DFT results

Calculations on CsHoSiS₄ (No. 19) with r²SCAN+rVV10 (remark: 4f levels left out) yield a dE_g/dP of -32.2 meV/GPa, a computed change in band gap per unit volumetric strain of 0.93 eV, a computed dE_g^dir/d ln V of 0.97 eV and a bulk modulus of elasticity of 28.7 GPa. With r2SCAN meta-GGA, we obtain for Rh₄Zn₃Ge (No. 123) a Drude plasma frequency of 5.66 eV, a Fermi velocity vF (rms) of 7.63 ×10⁵ m/s, a resistivity–mean free path product (ρλ) of 12.4 ×10⁻¹⁶ Ω m², a plasma frequency along the direction where it is lowest of 5.46 eV, a largest intraband plasma frequency of 5.76 eV and a product of resistivity and electron mean free path along the most favourable axis of 12.0 ×10⁻¹⁶ Ω m². With r2SCAN meta-GGA, we obtain for clerite (MnSb₂S₄) (at 300 kelvin) a lattice thermal conductivity along the a axis of 0.82 W/mK, a lattice contribution to the b-axis thermal conductivity of 2.6 W/mK and a phonon thermal conductivity parallel to c of 0.71 W/mK. Calculations on a V_Te-Ga_Cd pair in sphalerite-type CdTe with r2SCAN meta-GGA yield a metastable (3+/2+) triple donor level above the valence band of 0.26 eV, a metastable (2+/1+) double donor level above the valence band of 0.12 eV and a metastable (0/1-) acceptor level above the valence band of 0.75 eV. Calculations on beta-HfF₄ with r²SCAN shifted to the HSE06 gap yield a direct-transition absorption onset at α = 1 × 10⁴ cm⁻¹ of 8.41 eV, a computed blueshift of the absorption onset from the bandgap of 0.62 eV, a direct-transition absorption onset at α = 10 × 10⁴ cm⁻¹ of 9.10 eV, an α at 589 nm (direct transitions only) of 0.00 per μm and an ideal PCE at 0.5 μm absorber thickness (direct transitions only) of 0.0 %. With r2SCAN meta-GGA, we obtain for Nb₂V₃Ni (No. 166) an average interband contribution to Im(ε) in the 800–2500 nm range of 51. With r2SCAN meta-GGA, we obtain for YbMgGe (Pnma) a magnetization M of 0.00 μB/atom. Calculations on BaSrBiAt (No. 160) with r²SCAN+rVV10 yield a formation energy of -1.43 eV per atom.